Computed values

formula	space group	functional	remark	result
monoclinic Fe₂Ca₂P₂N	#12	r²SCAN	-	second-order elastic constant C46 1.4 GPa
orthorhombic Ga₆Fe₆Mn	#71	r²SCAN	-	second-order elastic constant C11 262 GPa; second-order elastic constant C12 47.1 GPa; second-order elastic constant C13 104 GPa; second-order elastic constant C22 277 GPa; second-order elastic constant C23 44.6 GPa; second-order elastic constant C33 264 GPa
Cu3PSe2S2	Pmn21	r²SCAN	-	second-order elastic constant C11 120 GPa; second-order elastic constant C12 60.4 GPa; second-order elastic constant C13 43.3 GPa; second-order elastic constant C22 126 GPa; second-order elastic constant C23 50.4 GPa; second-order elastic constant C33 160 GPa
orthorhombic SnMg₅Sc₆	#65	r²SCAN	-	second-order elastic constant C11 122 GPa; second-order elastic constant C12 -3.8 GPa; second-order elastic constant C13 50.0 GPa; second-order elastic constant C22 123 GPa; second-order elastic constant C23 47.2 GPa; second-order elastic constant C33 74.0 GPa
1,4-dichlorobenzene (C₆H₄Cl₂)	#14	r²SCAN+rVV10	-	second-order elastic constant C44 5.1 GPa; second-order elastic constant C55 4.1 GPa; second-order elastic constant C66 5.8 GPa; second-order elastic constant C15 -0.3 GPa; second-order elastic constant C25 -0.1 GPa; second-order elastic constant C35 0.5 GPa
monoclinic CsCl₄	#14	r²SCAN+rVV10	-	second-order elastic constant C46 -2.6 GPa
BiScO3	C2/c	r²SCAN	-	second-order elastic constant C46 5.3 GPa
Al10Si2O19	Pm	r²SCAN	-	second-order elastic constant C11 182 GPa; second-order elastic constant C12 48.9 GPa; second-order elastic constant C13 70.3 GPa; second-order elastic constant C22 371 GPa; second-order elastic constant C23 97.8 GPa; second-order elastic constant C33 142 GPa
monoclinic Ir₂Mg₃Sr₄	#12	r²SCAN	-	second-order elastic constant C44 17.5 GPa; second-order elastic constant C55 11.7 GPa; second-order elastic constant C66 25.6 GPa; second-order elastic constant C15 -2.2 GPa; second-order elastic constant C25 -4.1 GPa; second-order elastic constant C35 2.8 GPa
triclinic FeAg₃F₈	#1	r²SCAN+U	-	second-order elastic constant C45 -1.3 GPa; second-order elastic constant C46 2.0 GPa; second-order elastic constant C56 0.0 GPa
monoclinic FeHf₂Ge₂	#12	r²SCAN	-	second-order elastic constant C46 2.5 GPa
SrCaNi(PO4)2	P-1	r²SCAN+U	-	second-order elastic constant C45 -0.6 GPa; second-order elastic constant C46 -1.8 GPa; second-order elastic constant C56 5.8 GPa
tetragonal Zn₃Tl₄F₁₀	#139	r²SCAN	elastically unstable	second-order elastic constant C11 102 GPa; second-order elastic constant C12 47.5 GPa; second-order elastic constant C13 41.9 GPa; second-order elastic constant C33 81.2 GPa; second-order elastic constant C44 -2.1 GPa; second-order elastic constant C66 30.9 GPa
triclinic Fe₅P₆TeO₂₄	#1	r²SCAN+U	-	second-order elastic constant C45 0.0 GPa; second-order elastic constant C46 -6.5 GPa; second-order elastic constant C56 1.7 GPa
cubic Zn₆AgCa₂	#225	r²SCAN	elastically unstable	second-order elastic constant C11 102 GPa; second-order elastic constant C12 36.9 GPa; second-order elastic constant C44 -8.8 GPa
tetragonal Zn₁₀Rh₁₈FeB₈	#127	r²SCAN	-	second-order elastic constant C11 312 GPa; second-order elastic constant C12 172 GPa; second-order elastic constant C13 147 GPa; second-order elastic constant C33 412 GPa; second-order elastic constant C44 87.7 GPa; second-order elastic constant C66 79.2 GPa
orthorhombic RuNiMo	#63	r²SCAN	-	second-order elastic constant C11 392 GPa; second-order elastic constant C12 221 GPa; second-order elastic constant C13 201 GPa; second-order elastic constant C22 456 GPa; second-order elastic constant C23 177 GPa; second-order elastic constant C33 482 GPa
tetragonal W₄TaGe₂Si₈	#139	r²SCAN	-	second-order elastic constant C11 387 GPa; second-order elastic constant C12 140 GPa; second-order elastic constant C13 97.4 GPa; second-order elastic constant C33 515 GPa; second-order elastic constant C44 208 GPa; second-order elastic constant C66 206 GPa
monoclinic SnAu₄Ag	#12	r²SCAN	-	second-order elastic constant C44 26.5 GPa; second-order elastic constant C55 11.1 GPa; second-order elastic constant C66 23.2 GPa; second-order elastic constant C15 0.9 GPa; second-order elastic constant C25 -1.3 GPa; second-order elastic constant C35 6.9 GPa
monoclinic CrCo₃O₈	#12	r²SCAN+U+rVV10	-	second-order elastic constant C44 90.7 GPa; second-order elastic constant C55 41.9 GPa; second-order elastic constant C66 26.1 GPa; second-order elastic constant C15 9.1 GPa; second-order elastic constant C25 37.6 GPa; second-order elastic constant C35 80.4 GPa
triclinic RuSrF₆	#2	r²SCAN	-	second-order elastic constant C11 79.7 GPa; second-order elastic constant C12 37.9 GPa; second-order elastic constant C13 35.5 GPa; second-order elastic constant C22 87.6 GPa; second-order elastic constant C23 37.2 GPa; second-order elastic constant C33 78.9 GPa
Fe3Ga4	C2/m	r²SCAN	-	second-order elastic constant C44 85.7 GPa; second-order elastic constant C55 82.9 GPa; second-order elastic constant C66 71.2 GPa; second-order elastic constant C15 -9.4 GPa; second-order elastic constant C25 1.5 GPa; second-order elastic constant C35 11.2 GPa
monoclinic GeVMoO₆	#7	r²SCAN+U and HSE06	-	second-order elastic constant C11 323 GPa; second-order elastic constant C12 202 GPa; second-order elastic constant C13 178 GPa; second-order elastic constant C22 320 GPa; second-order elastic constant C23 177 GPa; second-order elastic constant C33 455 GPa
orthorhombic Ba₃Pb₂B₃O₉Cl	#20	r²SCAN	-	second-order elastic constant C11 90.6 GPa; second-order elastic constant C12 32.9 GPa; second-order elastic constant C13 45.9 GPa; second-order elastic constant C22 72.2 GPa; second-order elastic constant C23 45.3 GPa; second-order elastic constant C33 85.7 GPa
blödite (Na₂Mg(SO₄)₂·4H₂O)	-	r²SCAN	-	second-order elastic constant C11 59.9 GPa; second-order elastic constant C12 26.4 GPa; second-order elastic constant C13 27.5 GPa; second-order elastic constant C22 59.5 GPa; second-order elastic constant C23 18.6 GPa; second-order elastic constant C33 76.5 GPa
orthorhombic NiMnP₂	#26	r²SCAN	-	second-order elastic constant C44 118 GPa; second-order elastic constant C55 110 GPa; second-order elastic constant C66 94.1 GPa
triclinic C₁₈H₂₆N₂O₂₀Yb₂	#2	r²SCAN+rVV10	-	second-order elastic constant C11 56.6 GPa; second-order elastic constant C12 13.9 GPa; second-order elastic constant C13 21.2 GPa; second-order elastic constant C22 20.5 GPa; second-order elastic constant C23 13.3 GPa; second-order elastic constant C33 36.3 GPa
monoclinic Fe₂BaSe₃	#6	r²SCAN+rVV10	-	second-order elastic constant C44 22.4 GPa; second-order elastic constant C55 9.6 GPa; second-order elastic constant C66 21.4 GPa; second-order elastic constant C15 2.9 GPa; second-order elastic constant C25 0.9 GPa; second-order elastic constant C35 -2.4 GPa
orthorhombic ZrSc₃N₄	#65	r²SCAN	-	second-order elastic constant C44 178 GPa; second-order elastic constant C55 171 GPa; second-order elastic constant C66 177 GPa
triclinic Al₁₁Co₄	#2	r²SCAN	-	second-order elastic constant C45 0.5 GPa; second-order elastic constant C46 -7.7 GPa; second-order elastic constant C56 -6.2 GPa
YIrGa6	P4/mmm	r²SCAN	-	second-order elastic constant C11 143 GPa; second-order elastic constant C12 63.7 GPa; second-order elastic constant C13 84.5 GPa; second-order elastic constant C33 132 GPa; second-order elastic constant C44 36.7 GPa; second-order elastic constant C66 33.9 GPa
tetragonal Ga₆PtSr	#123	r²SCAN	-	second-order elastic constant C11 128 GPa; second-order elastic constant C12 40.9 GPa; second-order elastic constant C13 59.6 GPa; second-order elastic constant C33 129 GPa; second-order elastic constant C44 31.8 GPa; second-order elastic constant C66 27.8 GPa